Computed values

HSEsol predicts that Tl2Hg4GaCl9 in P-1, #2 (remark: without LO-TO splitting) has an ω_max(Γ) of 401 cm^-1.
DFT-r2SCAN gives ScNiCuGa in F-43m a number of 3d electrons per scandium atom in filled states of 2.0, a scandium 3d band centre (filled states only, Fermi level at zero) of -2.44 eV, a number of 3d electrons per nickel atom in filled states of 8.9, a nickel 3d band centre (filled states only, Fermi level at zero) of -1.85 eV, a number of 3d electrons per copper atom in filled states of 9.7 and a copper 3d band centre (filled states only, Fermi level at zero) of -3.58 eV.
DFT (LDA) predicts that COSe in R3m, #160 has a calculated energy band gap of 3.42 eV.
DFT-r2SCAN predicts that K3Rb3H4F2 in C2, #5 has an electron effective mass m* of 0.65 m_0.
r2SCAN+rVV10 predicts that a (010)-oriented surface of HgZnSe2 in Pna2_1, #33 (Se-terminated, with HgZn beneath) has a γ_surf of 0.38 J/m2.
DFT-r2SCAN gives SrSF in C2/m a Pugh ratio (K/G) of 1.79, a longitudinal sound velocity of 4.78 km s⁻¹, a shear sound velocity of 2.70 km s⁻¹, an average elastic wave velocity vm of 3.01 km s⁻¹, a Debye temperature θD of 332 K and a lower limit of lattice thermal conductivity of 0.78 W/(m·K).
DFT-HSE06 gives Ba3Sc2Ge4O14 in C2 an ion-clamped dielectric constant of 3.23, an index of refraction (n) of 1.80, a birefringence Δn of 0.033, a R (below Eg) of 0.081 and an electronic contribution to the polarizability of 34.8 Å³ per formula unit.
DFT-r2SCAN gives TaPd2Pt in I4/mmm, #139 a 5d-projected local density of states at the Fermi level per eV per tantalum atom of 0.71, a 4d-projected local density of states at the Fermi level per eV per palladium atom of 0.13 and a 5d-projected local density of states at the Fermi level per eV per platinum atom of 0.20.